Computed values

At the the study of doping limits (r2SCAN, against HSE06's band edges) level, zinc-blende CdS (space group F-43m) shows a n-type doping limit below the conduction-band bottom of -0.96 eV and a p-type doping limit above the valence-band top of -0.05 eV.